Simulation summary

SiSb4Se7 [P-3m1, trigonal]; rVV10; volume 27.0 Å³/atom
Cu2MnGaS4 [I-42m], (001) surface, ending in half a plane of Cu over 2 S; DFT-r2SCAN; outer atoms move out from slab middle (Cu) -1.17 Å